Q: What does r²SCAN give for Pt$_{4}$Sc$_{3}$Ge$_{4}$ in Immm, No. 71?
A: The density ρ is 10.61 g/cm^3, the formation energy ΔE$_{cp}$ relative to the most competing phases is 57 meV atom⁻¹, the E$_{coh}$ is 5.54 eV atom⁻¹ and the density of states at the Fermi energy is 0.34 per eV per atom.

Q: What does r²SCAN give for Zn$_{2}$PF in I$\bar{4}$2d, No. 122?
A: The density ρ is 4.31 g/cm^3, the formation energy ΔE$_{cp}$ relative to the most competing phases is 157 meV atom⁻¹ and the E$_{coh}$ is 2.79 eV atom⁻¹.

Q: What does r²SCAN give for BeOsZr in P$\bar{6}$2m, No. 189?
A: The density ρ is 11.10 g/cm^3, the formation energy ΔE$_{cp}$ relative to the most competing phases is 50 meV atom⁻¹, the E$_{coh}$ is 6.37 eV atom⁻¹ and the density of states at the Fermi energy is 0.52 per eV per atom.

Task: estimate the r2SCAN+U result for MnNiF$_{4}$ in P2$_{1}$/c, No. 14.
Answer: density ρ 4.33 g/cm^3 and formation energy ΔE$_{cp}$ relative to the most competing phases 4 meV atom⁻¹

Q: What does r2SCAN+rVV10 give for SnPb$_{2}$GeTe$_{4}$ in Cmmm, No. 65?
A: The density ρ is 7.30 g/cm^3, the formation energy ΔE$_{cp}$ relative to the most competing phases is 46 meV atom⁻¹ and the E$_{coh}$ is 3.25 eV atom⁻¹.

Task: estimate the r2SCAN+rVV10 result for TaK$_{3}$Se$_{4}$ in I$\bar{4}$3m, No. 217.
Answer: density ρ 4.07 g/cm^3 and E$_{coh}$ 4.04 eV atom⁻¹

Q: What does GGA-PBE give for IrLaB in P2$_{1}$3, No. 198?
A: The density ρ is 10.44 g/cm^3, the formation energy ΔE$_{cp}$ relative to the most competing phases is 147 meV atom⁻¹, the E$_{coh}$ is 6.48 eV atom⁻¹ and the density of states at the Fermi energy is 0.93 per eV per atom.

Task: estimate the r²SCAN result for Li4Mo3O11 in C2 (no spin).
Answer: density ρ 3.00 g/cm^3 and E$_{coh}$ 5.25 eV atom⁻¹

Task: estimate the GGA-PBEsol result for AlB2-type tantalum diboride in P6/mmm, No. 191.
Answer: density ρ 12.39 g/cm^3, mean nearest-neighbour distance 1.997 Å, a 3.087 Å, unit cell dimension c 3.291 Å and mean Ta-site bond distance (CN = 12) 2.426 Å
Measurements on TaB2 (P6/mmm) find a density of 12.58 g/cm³ and a = 3.078 Å (hexagonal).

Q: What does r2SCAN+rVV10 give for Cs6PtSeI2 in P4mm?
A: The density ρ is 4.70 g/cm^3, the formation energy ΔE$_{cp}$ relative to the most competing phases is 79 meV atom⁻¹ and the E$_{coh}$ is 2.71 eV atom⁻¹.

Task: estimate the r2SCAN+rVV10 result for TlLuZr3S8 in R-3m.
Answer: density ρ 4.16 g/cm^3, formation energy ΔE$_{cp}$ relative to the most competing phases 18 meV atom⁻¹ and E$_{coh}$ 5.55 eV atom⁻¹

Task: estimate the r2SCAN+rVV10 result for CuKSe in P6$_{3}$/mmc, No. 194.
Answer: density ρ 4.27 g/cm^3 and E$_{coh}$ 3.39 eV atom⁻¹